First-principles data

Within PET-OMat-S (machine-learned potential), β-LiAl (space group No. 227) is found to have a volume of the conventional unit cell (16 atoms) of 254.7 Å³ and a volume per atom of 15.92 Å³.
Within SCAN+rVV10, PbCdSn₂Sb₄ (space group No. 82) is found to have a volume of the conventional unit cell of 590.6 Å³ and a number of formula units Z of 2.
InGaAsSb (space group No. 156) was studied in DFT-PBE, where its volume of the conventional unit cell equals 121.2 Å³ and its number of atoms in the cell equals 4.
Within HISS, MgScPtAu (space group F-43m) is found to have a volume of the conventional unit cell (Z = 4) of 281.3 Å³.
Within DFT-PBEsol, Ru₄CuNi (space group No. 156) is found to have a volume of the conventional unit cell of 76.32 Å³, a number of formula units Z of 1 and a volume per atom of 12.72 Å³.
CoCN₂ (space group No. 194) was studied in DFT-r2SCAN, where its volume of the conventional unit cell (8 atoms) equals 70.72 Å³.
CaSe (space group No. 216) was studied in DFT-PBEsol, where its volume of the conventional unit cell (8 atoms) equals 275.7 Å³ and its volume per atom equals 34.47 Å³.
Sc₃Pd₂ (space group No. 123) was studied in SevenNet-l3i5 (machine-learned potential), where its volume of the conventional unit cell (10 atoms) equals 193.5 Å³.